DFT results

Task: estimate the PBEsol result for WCu in P4/mmm (lattice parameters set to WIr values).
Answer: room-temperature resistivity 21.8 μΩ-cm